Simulation summary

Cs₂AgAuCl₆ (Fm3̄m, no. 225)
functional: r2SCAN+rVV10
frequency of the uppermost Cl NQR line: 22.7 MHz

ZnAlBS₄ (I4̄, no. 82)
functional: DFT (r2SCAN)
frequency of the uppermost S NQR line: 9.97 MHz

Ba2LaReO6 (Fm-3m)
functional: DFT (r2SCAN)
frequency of the uppermost O NQR line: 0.205 MHz